## NbFr₂Br₄Cl₂ (space group I4/mmm)
r²SCAN+rVV10 results
heat of formation: -1.72 eV atom⁻¹

## beta-ErLiO₂, neutral Er-site vacancy (V_Er), erbium chemical potential at its upper limit
r2SCAN results
remark: ends as another defect, in which one Li atom has moved into the empty site
ΔE_f: 13.28 eV